Calculated properties

[DFT-r2SCAN] monoclinic Ir1 N1 Te1 (P2_1/c): average volume per atom = 15.6 Å3/atom
[DFT-r2SCAN] monoclinic Hf2 Pd1 Sb1 (P2_1/m): average volume per atom = 20.7 Å3/atom
[DFT-HSE06] tetragonal Ag1 Au1 In1 Pt1 (P4_2/mmc): average volume per atom = 17.5 Å3/atom
[DFT-r2SCAN] tetragonal Ba1 Ga1 Mg2 Pt1 (I4mm): average volume per atom = 24.3 Å3/atom